Computed values

| formula | space group | method | result |
|---|---|---|---|
| BaLaF4 | P4/mmm | r²SCAN | maximum local magnetic moment 0.09 μB; magnetisation μ0M 0.09 T; absolute spin polarisation at the Fermi level 21 %; E(lowest non-FM order) − E(FM) 90 meV per magnetic atom |
| WSiC2 | P63mc | LDA | density of electronic states g(E) within roughly 0.2 eV on either side of the Fermi level 0.355 states/eV per atom |